Calculated properties

When Rh3H5 [I-4m2, no. 119] is calculated with r2SCAN, the net magnetization is 0.00 μB/atom.
We ran r2SCAN+rVV10 on WO2F2·H2O [Pmn2_1, no. 31] and found that its net magnetization is 0.00 μB/atom.